DFT results

PET-OMat-S (machine-learned potential) run on Cd2MgSe3 (space group Cmc2_1, no. 36) finished: unit cell volume = 693.0 Å³, number of atoms in the cell = 24
r²SCAN run on fluorite-type purple plague finished: unit cell volume (Z = 4) = 217.1 Å³
OFR2 run on RbTe (space group Pbam) finished: unit cell volume = 304.7 Å³, number of atoms in the cell = 8
DFT-LDA run on PdFe4Hf (space group F-43m, no. 216) finished: unit cell volume (24 atoms) = 294.3 Å³
r²SCAN run on TcReZr (space group Imma, no. 74) finished: unit cell volume (12 atoms) = 206.4 Å³
rVV10 run on Am2AsP (space group P4/mmm, no. 123) finished: unit cell volume (4 atoms) = 101.9 Å³
GGA-PBE run on Mo3W (space group R-3m, no. 166) finished: unit cell volume (hexagonal axes) = 190.3 Å³, number of formula units Z = 3, volume per atom = 15.86 Å³
GGA-PBE run on Al2Bi2Rb2O7 (space group P-3m1, no. 164) finished: unit cell volume = 254.7 Å³, number of atoms in the cell = 13